Compound, Symmetry, Theory, Result
BaSb2O4, C2/m, r2SCAN+rVV10, unit cell volume (Z = 4) 577.9 Å³
Be5CN2, I-4m2, HSE, unit cell volume 108.0 Å³; number of formula units Z 2
BaFeH8, P-4, r²SCAN, unit cell volume 91.70 Å³; number of formula units Z 1
In3PAs2, Imm2, PET-MAD-S 1.6 (machine-learned potential), unit cell volume 329.8 Å³; number of formula units Z 2
ScAu5Zn6, Immm, r²SCAN, unit cell volume (24 atoms) 386.2 Å³
Mo3Pt5, Pmm2, PET-OMat-S (machine-learned potential), unit cell volume (Z = 1) 124.2 Å³
Sn4S5Se3, P3m1, PET-OMat-S+D3(BJ) (machine-learned potential), unit cell volume 285.2 Å³; number of atoms in the cell 12; volume per atom 23.77 Å³
AlIrO3, R3m, r²SCAN, unit cell volume (hexagonal axes) 150.4 Å³; number of atoms in the cell 15
In3Ga3P4As2, P3m1, PET-MAD-S 1.6+D3(BJ) (machine-learned potential), unit cell volume 281.4 Å³; number of formula units Z 1
Sc2SeS, P63/mmc, GGA-PBEsol, unit cell volume 145.9 Å³; number of atoms in the cell 8
LiH2N, P-421m, SevenNet-l3i5+D3(BJ) (machine-learned potential), unit cell volume 56.89 Å³; number of atoms in the cell 8
AlAsCl6, P-3, r2SCAN+rVV10, unit cell volume 400.2 Å³; number of formula units Z 2; volume per atom 25.01 Å³
RbNiF4, P21/c, r2SCAN+U, unit cell volume 170.5 Å³; number of atoms in the cell 12
TiVC2, P4/nmm, r²SCAN, unit cell volume 76.00 Å³; number of atoms in the cell 8; volume per atom 9.500 Å³
Ba4Ti3TaO12, P4/mmm, r²SCAN, unit cell volume (Z = 1) 261.0 Å³
CaZn2Al2Ge2, P-3m1, r²SCAN, unit cell volume (Z = 1) 143.4 Å³
YInV2O8, I-4m2, HSE, unit cell volume 304.8 Å³; number of atoms in the cell 24
In3AsSe3, R3m, HSE06+D3, unit cell volume (hexagonal axes) 559.6 Å³; number of formula units Z 3
MoSTe, R3m, r2SCAN+D3(BJ), unit cell volume (hexagonal axes) 189.6 Å³; number of atoms in the cell 9
Hf2Ti9SbO24, P1, HSE, unit cell volume (Z = 2) 769.0 Å³
Cs3RbF8, Immm, PET-MAD-S 1.6 (machine-learned potential), unit cell volume 513.4 Å³; number of formula units Z 2; volume per atom 21.39 Å³
CdBe3SSe3, R3m, GGA-PBE, unit cell volume (hexagonal axes) 465.9 Å³; number of atoms in the cell 24
Ca2Cd3As3, P4mm, GGA-PBEsol, unit cell volume (Z = 1) 177.0 Å³
α-WB, I41/amd, DFT-LDA, unit cell volume (16 atoms) 161.3 Å³